Computed values

| Compound | Symmetry | Case | Functional | Remark | Result |
|---|---|---|---|---|---|
| HfZrO4 | Pc | Si on Hf's site next to W on Hf's site, an ordered alloy | hybrid DFT (HSE06) | - | association energy for Fermi level at the host's own trapped hole's level (isolated defects minus complex) 0.31 eV; association energy for Fermi level in the middle of the gap (isolated defects minus complex) 0.70 eV; association energy for neutral pair from neutral constituents (isolated defects minus complex) 0.08 eV |
| InGaZnO4 | P2/m | vacancy of Zn next to interstitial H, an ordered alloy | DFT (r2SCAN) | the host may rearrange around v_Zn–H_i(+2); a lower state of v_Zn–H_i(+2) may be missing; the host may rearrange around v_Zn(+1); a lower state of v_Zn(+1) may be missing | association energy for V_Zn^{•} + H_i^{•} -> (V_Zn-H_i)^{••} (isolated defects minus complex) 1.06 eV |
| sinoite (Si2N2O) | - | V_Si–V_N | hybrid DFT (HSE06) | v_N–v_Si(-2) can rearrange into a lower defect; v_N–v_Si can rearrange into a lower defect; v_N(0) can rearrange into a lower defect; v_N can rearrange into a lower defect; the host may rearrange around v_Si(-2); v_Si can rearrange into a lower defect | association energy for Fermi level in the middle of the gap (isolated defects minus complex) 5.03 eV |
| Si | - | F_i–In_Si | hybrid DFT (HSE06) | - | association energy for In_Si′ + F_i^{•} -> (In_Si-F_i)^{×} (isolated defects minus complex) 0.78 eV |
| HfSiO4 | I41/amd | vacancy of Hf next to a vacancy of O | hybrid DFT (HSE06) | v_Hf(-4) may not be converged | association energy for Fermi level in the middle of the gap (isolated defects minus complex) 3.22 eV |
| β-Si3N4 | #176 | O_N–C_N | DFT (r2SCAN) | the host may rearrange around C_N–O_N(-2); the host may rearrange around O_N(-1) | association energy for C_N′ + O_N′ -> (C_N-O_N)′′ (isolated defects minus complex) -0.33 eV |
| 2H-MoS2 | #194 | O_S–Nb_Mo | DFT (r2SCAN) | - | association energy for Nb_Mo′ + O_S^{×} -> (Nb_Mo-O_S)′ (isolated defects minus complex) 0.22 eV |
| anatase (TiO2) | - | N_O–N_O | DFT (r2SCAN) | N_O–N_O(+8) has rearranged away from the named sites; N_O–N_O(+8) may not be converged; a level of N_O–N_O may be missing | association energy for N_O^{••••} + N_O^{••••} -> (N_O-N_O)^{••••••••} (isolated defects minus complex) -0.05 eV |
| MgO | Fm-3m | N on O's site next to N on O's site | hybrid DFT (HSE06) | N_O–N_O(+4) may not be converged; N_O(+4) may not be converged | association energy for Fermi level at the valence band maximum (isolated defects minus complex) 2.78 eV |
| monoclinic HfO2 | #14 | Y_Hf–Ti_Hf | hybrid DFT (HSE06) | the host may rearrange around Ti_Hf–Y_Hf(+1); the host may rearrange around Y_Hf(+1) | association energy for Fermi level at the host's own trapped hole's level (isolated defects minus complex) 0.18 eV |
| rutile SnO2 | P42/mnm | vacancy of Sn next to interstitial H | PBE0 | v_Sn–H_i(+1) can rearrange into a lower defect; the host may rearrange around v_Sn–H_i(+1); v_Sn–H_i can rearrange into a lower defect; v_Sn(0) can rearrange into a lower defect; the host may rearrange around v_Sn(0); v_Sn can rearrange into a lower defect | association energy for V_Sn^{×} + H_i^{•} -> (V_Sn-H_i)^{•} (isolated defects minus complex) 1.77 eV |
| alpha-Al2O3 | - | Mg_Al–La_Al | PBE0 | the host may rearrange around La_Al–Mg_Al(+1) | association energy for La_Al^{•} + Mg_Al^{×} -> (La_Al-Mg_Al)^{•} (isolated defects minus complex) 0.76 eV |
| α-quartz SiO2 | #154 | Zr_Si–Zr_Si | hybrid DFT (HSE06) | - | association energy for Fermi level at the valence band maximum (isolated defects minus complex) 0.48 eV; association energy for Fermi level in the middle of the gap (isolated defects minus complex) -0.24 eV; association energy for Fermi level at the conduction band minimum (isolated defects minus complex) 0.02 eV; association energy for neutral pair from neutral constituents (isolated defects minus complex) -0.24 eV |
| cubic Y2O3 | #206 | V_O–F_O | PBE0 | - | association energy for F_O^{•} + V_O^{••} -> (F_O-V_O)^{•••} (isolated defects minus complex) -0.51 eV; association energy for F_O^{•} + V_O^{•} -> (F_O-V_O)^{••} (isolated defects minus complex) -0.26 eV; association energy for F_O^{•} + V_O^{×} -> (F_O-V_O)^{•} (isolated defects minus complex) 0.06 eV; association energy for F_O^{×} + V_O^{×} -> (F_O-V_O)^{×} (isolated defects minus complex) 0.13 eV; association energy for F_O′ + V_O′ -> (F_O-V_O)′′ (isolated defects minus complex) -0.04 eV |
| GaAs | - | Li_i–Zn_Ga | hybrid DFT (HSE06) | - | association energy for Zn_Ga′ + Li_i^{•} -> (Zn_Ga-Li_i)^{×} (isolated defects minus complex) 0.37 eV |
| ZnO | - | H_i–Ag_Zn | PBE0 | - | association energy for Ag_Zn^{×} + H_i^{•} -> (Ag_Zn-H_i)^{•} (isolated defects minus complex) 0.63 eV; association energy for Ag_Zn′ + H_i^{•} -> (Ag_Zn-H_i)^{×} (isolated defects minus complex) 1.19 eV |